Calculated properties

With GGA-PBEsol, we obtain for SrTbZn₂Ga₂ [P3̄m1] a unit cell volume of 129.8 Å³ and a number of formula units Z of 1.

Calculations on Gd3TcO7 [Cmcm] with r²SCAN yield a unit cell volume (Z = 4) of 577.3 Å³ and a volume per atom of 13.12 Å³.

With SevenNet-l3i5 (machine-learned potential), we obtain for Hf₄Co₂Ni₂SiGe₇ [Cm] a unit cell volume of 501.5 Å³, a number of formula units Z of 2 and a volume per atom of 15.67 Å³.

Calculations on TlIn3H4S4 [P1] with HSE06+D3(BJ) yield a unit cell volume of 258.3 Å³ and a number of atoms in the cell of 12.

With HSE, we obtain for Ge₂N₂O [Cmc2₁] a unit cell volume of 277.3 Å³, a number of atoms in the cell of 20 and a volume per atom of 13.86 Å³.

With GGA-PBEsol, we obtain for K₂MgCl₂I₂ [I4/mmm] a unit cell volume of 437.6 Å³, a number of formula units Z of 2 and a volume per atom of 31.26 Å³.

Calculations on Cr₂CoNi₂Be₂₀Al₅ [I4̄m2] with r²SCAN yield a unit cell volume (60 atoms) of 552.6 Å³.

With PET-OMat-S (machine-learned potential), we obtain for Fe₅B₂P [I4/mcm] a unit cell volume (Z = 4) of 303.5 Å³.

With r²SCAN+D3(BJ), we obtain for Ga₄PAsSb₂ [Pmm2] a unit cell volume of 197.3 Å³ and a number of formula units Z of 1.

Calculations on SnS₂O₆F₂ [P2₁/c] with r²SCAN+rVV10 yield a unit cell volume (Z = 4) of 621.7 Å³.

Calculations on LiY2Si2 [P4/mbm] with r²SCAN yield a unit cell volume of 215.4 Å³, a number of atoms in the cell of 10 and a volume per atom of 21.54 Å³.

Calculations on CsDyZnTe₃ [Cmcm] with r²SCAN+rVV10 yield a unit cell volume of 850.1 Å³, a number of formula units Z of 4 and a volume per atom of 35.42 Å³.